{"compound": "V3HfSi4", "space_group": "No. 6", "method": "PET-OMAD-S (machine-learned potential)", "volume of the unit cell [Å³]": 110.8, "number of formula units Z": 1}
{"compound": "Ta2SnMg2O9", "space_group": "No. 15", "method": "HSE06", "volume of the unit cell [Å³]": 643.4, "number of formula units Z": 4, "volume per atom [Å³]": 11.49}